Within DFT-r2SCAN, TaCaSbO₆ [P3̄1c] (300 K) is found to have a percentage ratio of third-order to harmonic forces under classical thermal sampling of 14, a percentage share of four-phonon interactions in the scattering of heat-conducting phonons of 5 and a percent of lattice heat conduction due to interband phonon tunneling of 5.

Zn2SiSe4 [Fd-3m] was studied in WC, where its average volume per atom equals 21 A^3/atom.

TlYV2O8 [I-4m2] was studied in r²SCAN shifted to the HSE06 gap, where its static refractive index n(0) equals 2.16, its high-frequency dielectric constant equals 4.66, its 589 nm refractive index equals 2.24, its optical birefringence (λ → ∞) equals 0.143, its birefringence Δn at 589 nm equals 0.155 and its reciprocal dispersive power equals 19.

Rh2Zn2Ge [P4/mbm] was studied in DFT-r2SCAN, where its zz component of the Ge electric-field-gradient tensor in its principal axis system equals 21.4 ×10²¹ V/m², its asymmetry parameter of the electric field gradient at Ge equals 0.00, its magnitude of the Ge quadrupole coupling constant equals 101 MHz and its highest-frequency Ge NQR line equals 16.9 MHz.

An Ag-site vacancy (V(Ag)) in AgCsO [I4/mmm] (growth conditions most conducive to defect formation) was studied in r²SCAN+rVV10 with HSE06 band edges, where its formation energy for EF in the middle of the band gap equals 1.08 eV.

InGeSe [R-3m] was studied in r²SCAN+rVV10, where its ΔHf equals -0.4 eV atom⁻¹.

Within DFT-r2SCAN, K2NaPbF8 [P2/m] is found to have a net spin moment with SOC of 1.00 μB per formula unit.

MgLa2Zn [Fm-3m] was studied in HISS, where its lowest optical phonon frequency at Γ (imaginary shown as negative) equals 89.50 cm-1.

Within DFT-r2SCAN, Zr4AlSiC2 [P-6m2] is found to have a volumetric mass density of 5.485 g/cm³, an avg. NN distance rNN of 2.464 Å, a unit-cell edge length a of 3.324 Å, a cell parameter along the c axis of 14.04 Å and a ⟨dNN⟩ (Al site, 12-fold coordination) of 3.182 Å.

A (0001) slab of VAg₃Se₃S [R3m] (V termination above 3 Se, from the bulk band edges) was studied in DFT-HSE06, where its surface ionisation energy equals 4.9 eV.

Within DFT-r2SCAN, a (011) slab of Tl₃B₃S₁₀ [P1̄] (Tl termination above Tl and TlS₂, from the bulk band edges) is found to have an E_vac − E_CBM of 3.0 eV.

BaAl4Sb2O12 [I4/m] was studied in DFT-r2SCAN, where its electron band mass equals 0.47 mₑ.